Computed values

Calculations on In2YSi2 (I4/mmm) (on the lattice of Mg2YSi2) with r2SCAN yield a mean nearest-neighbor separation of 2.604 Å and a ⟨d⟩ from the In site to its 8 NNs of 2.853 Å.
With r2SCAN, we obtain for triclinic W2Ga3 (P-1, no. 2) (on the lattice of V2Ga3) a mean nearest-neighbor separation of 2.586 Å and a ⟨d⟩ from the W site to its 9 NNs of 2.689 Å.
With PBEsol, we obtain for a (001)-oriented slab of Ba2CuP2O8 (about 13 Å thick, with S for the outermost O) a mean nearest-neighbor separation of 1.821 Å, a z_max − z_min of the atomic positions of 13.00 Å and a first-neighbor distance from a substitutional site to the film's host atoms of 1.974 Å.
Calculations on rhombohedral LaCoH6 (R-3m, no. 166) (-1.5% biaxial strain in the (0001) plane, other dimensions held) with r2SCAN yield a mean nearest-neighbor separation of 1.633 Å, a smallest first-neighbour distance of hydrogen of 1.512 Å and a longest H–neighbour distance in the first coordination sphere of 1.512 Å.
Calculations on infinite-layer CaCuO2 (+3% biaxial strain in the (100) plane, other dimensions held) with r2SCAN yield a mean nearest-neighbor separation of 2.081 Å, a smallest first-neighbour distance of copper of 1.917 Å and a longest Cu–neighbour distance in the first coordination sphere of 1.974 Å.
With PBEsol, we obtain for Ru6Ge2Si (P-6) (on the lattice of Pd6Ge2Si) a mean nearest-neighbor separation of 2.412 Å and a mean distance between the Ru site and its first-shell neighbors of 2.685 Å.
With r2SCAN, we obtain for rhombohedral Al6Se3S2 (R-3m, no. 166) (on the lattice of In6Se3S2) a mean nearest-neighbor separation of 2.694 Å and a mean distance between the Al site and its first-shell neighbors of 2.960 Å.
Calculations on monoclinic CsSnF2Br (Cm, no. 8) (+1.5% uniaxial strain along [010], other dimensions held) with PBEsol yield a mean nearest-neighbor separation of 2.406 Å, a smallest first-neighbour distance of tin of 2.058 Å and a longest Sn–neighbour distance in the first coordination sphere of 2.058 Å.